* AgGaGeSe4 (I-4, no. 82): r2SCANh cell volume 355.7 Å³, number of formula units Z 2